First-principles data

Formula & Space group & Case & Functional & Result & measured \\
\hline
monoclinic Ag2Ba8P & C2/m, monoclinic & - & r²SCAN & Ba 5d partial density of states at the Fermi level per eV per Ba atom 0.73; Ag 4d partial density of states at the Fermi level per eV per Ag atom 0.012; P 3p partial density of states at the Fermi level per eV per P atom 0.15 & - \\
triclinic FeLaGe2 & P-1, triclinic & - & r²SCAN & EFG Vzz (La) -1.81 ×10²¹ V/m²; La quadrupolar asymmetry parameter ηQ 0.70; abs(CQ) for La 9.01 MHz; frequency of the uppermost La NQR line 1.83 MHz; EFG Vzz (Fe) 3.76 ×10²¹ V/m²; Fe quadrupolar asymmetry parameter ηQ 0.46 & - \\
TlPb2Cl5 & P21/c & - & r2SCAN+rVV10 & convex hull distance ΔE_hull 0.0 meV per atom; cohesive energy Ec 3.31 eV per atom; ρ_calc 6.09 g/cm^3; energy of formation including the spin-orbit interaction -1.313 eV per atom & - \\
scheelite-type ZrGeO4 & - & - & r²SCAN & rate of change of the top mode's frequency with pressure 4.0 cm-1/GPa; γi of the highest-frequency mode 1.13; minimum mode Grüneisen parameter γ_min (ω ≥ 50 cm-1) -0.92; bulk modulus (K) 225 GPa & bulk modulus 238 GPa \\
cubic Ca4As2Se & Fd-3m, cubic & T = 300 K & r2SCAN+rVV10 & cubic force at classical thermal amplitudes (% of harmonic) 20; 4ph percentage of the scattering rate of heat-carrying modes 5; percent of lattice heat conduction due to interband phonon tunneling 5 & - \\
LiMgGa2Br5 & Cmc21 & - & r2SCAN + SOC & r²SCAN bandgap including SOC 2.47 eV & - \\
monoclinic Ni9CaSi3 & C2/m, monoclinic & - & r²SCAN & reflectance at 450 nm 55 %; reflectance at 550 nm 60 %; reflectance at 633 nm 62 %; reflectance at 650 nm 62 % & - \\
orthorhombic Au3Pt2Ca8 & Cmmm, orthorhombic & - & r²SCAN & electronic DOS at the Fermi energy 0.54 per eV per atom & - \\